Simulation summary

compound, symmetry, method, remark, m_spin(Cu) [μ_B], m_spin(Fe) [μ_B]
inverse spinel CuFe2O4, Imma, r²SCAN+D3, D3 may have made this false, 0.61, 3.79